r²SCAN run on NbRhP [P-62m] finished: average net Bader charge per Nb atom = 1.36 e, average net Bader charge per Rh atom = -0.52 e, average net Bader charge per P atom = -0.84 e